First-principles data

DFT-r2SCAN predicts that GaGeNSr2 in P21/m has a volume of the unit cell of 234.3 Å³ and a number of formula units Z of 2.

DFT-PBEsol predicts that Y4ZnN3 in P63/mmc has a volume of the unit cell of 268.0 Å³ and a number of formula units Z of 2.

DFT-r2SCAN gives Al4Co4Ir2NiPtTi4 in I-42m a volume of the unit cell (32 atoms) of 428.1 Å³ and a volume per atom of 13.38 Å³.

PET-OMAD-S (machine-learned potential) gives AlGeNi in F-43m a volume of the unit cell of 173.6 Å³, a number of formula units Z of 4 and a volume per atom of 14.47 Å³.

r²SCAN+D3(BJ)-ATM+SOC predicts that Al2InPSb2 in Imm2 has a volume of the unit cell (Z = 2) of 331.0 Å³.

PBE+D3(BJ) predicts that NbSe2Te6W3 in Pm has a volume of the unit cell of 283.9 Å³ and a number of atoms in the cell of 12.

MS2 gives MoO6Pb3 in C2/m a volume of the unit cell (Z = 2) of 301.3 Å³ and a volume per atom of 15.06 Å³.

DFT-r2SCAN gives PtSnZr in F-43m a volume of the unit cell of 259.4 Å³ and a number of formula units Z of 4.

PET-MAD-S 1.6 (machine-learned potential) gives copper zinc germanium sulfide in Aem2 a volume of the unit cell of 594.4 Å³ and a number of atoms in the cell of 32.

DFT-r2SCAN gives LuAlTa2O8 in Imm2 a volume of the unit cell (24 atoms) of 278.1 Å³ and a volume per atom of 11.59 Å³.

vdW-DF3-opt2 gives silver iodate in Pca21 a volume of the unit cell of 606.8 Å³ and a number of formula units Z of 8.

r²SCAN+rVV10 predicts that CsLaTe2 in R-3m has a volume of the unit cell (hexagonal axes) of 514.3 Å³ and a number of atoms in the cell of 12.